Compound, Space group, Functional, Electric field gradient V_zz at Al [×10²¹ V/m²], Al quadrupolar asymmetry parameter η_Q, Al quadrupolar coupling constant C_Q (absolute value) [MHz], Highest-frequency Al NQR line [MHz]
La2Au3Al, Fmmm, r²SCAN, 4.06, 0.10, 14.4, 4.31